First-principles data

We ran r²SCAN+rVV10 on CSe₂ [P6₃/mmc] and found that its DOS within ~0.2 eV of EF is 0.592 states/eV per atom and its ΔE (vs. Cmce phase) is 988.3 meV per atom.
We ran DFT-r2SCAN on La₅RuAg₂ [Pbam] and found that its mean atomic volume is 29.9 Å^3/atom.